Calculated properties

compound & symmetry & case & functional & result \\
\hline
tetragonal IrRhPuGe2 & I-4m2, no. 119 & Mössbauer signal from 193Ir nuclei & r²SCAN & Ir isomer shift relative to Ir metal -0.47 mm/s \\
CaLaIr2Al & Imm2 & 193Ir Mössbauer spectrum & r²SCAN & Ir isomer shift relative to Ir metal 1.36 mm/s \\
La2Ru3Ir & R-3m & 193Ir Mössbauer spectrum & r²SCAN & Ir isomer shift relative to Ir metal 1.55 mm/s \\
cubic IrCoZrHf & F-43m, no. 216 & Mössbauer signal from 193Ir nuclei & r²SCAN & Ir isomer shift relative to Ir metal 1.99 mm/s; quadrupolar splitting for Ir 0.00 mm/s \\
NiIrSn4 & P4/mmm & 193Ir Mössbauer spectrum & r²SCAN & Ir isomer shift relative to Ir metal -0.27 mm/s \\